Simulation summary

* Be2B9N9 in R3m: r2SCAN net moment per formula unit 0.33 μB
* BaCeP₂O₈ in C2/m: r2SCAN total magnetic moment 0.00 μB per formula unit
* TiN in P6̄m2: PBEsol total magnetic moment 0.43 μB per formula unit
* MnCr₃As₄ in P2/m: PBEsol magnetic moment per formula unit 9.24 μB
* NiSr₂ in Pnma: r2SCAN (remark: the magnetic order is undecided) magnetic moment 0.00 μB/formula unit
* IrMn₃ in Pm3̄n: r²SCAN+SOC (remark: not the ground state) total magnetic moment 11.98 μB/formula unit
* ZrCu2Zn in Fm-3m: r2SCAN total magnetic moment 0.00 μB/formula unit
* Tl3SeCl in R3c: r²SCAN+rVV10 magnetic moment 0.00 μB per formula unit
* NiCo₂Ti in P4/mmm: AM05 net magnetic moment per f.u. 1.61 Bohr magnetons
* Fe₄MnZnO₈ in F4̄3m: r²SCAN+U total magnetic moment 15.00 μB/formula unit
* TmPb₂SbO₆ in R3̄: r2SCAN (remark: 4f moments left out) magnetic moment per formula unit 0.00 μB
* Ta₂Zn₄O₉ in Pbcn: r2SCAN total magnetic moment 0.00 μB per formula unit
* Ni₆Ge₂As in P6̄2m: r2SCAN magnetic moment 0.00 μB/formula unit
* TiCo4Al3 in I4/mmm: r²SCAN+rVV10 (remark: other calculations of this phase find no net moment) magnetic moment 1.35 μB/formula unit
* AlNi₃O₆ in R3: r2SCAN (remark: the magnetic order is undecided) net magnetic moment 3.0 μB/formula unit
* Al₃Co₄Fe in P4/mmm: PBEsol magnetic moment per formula unit 5.12 μB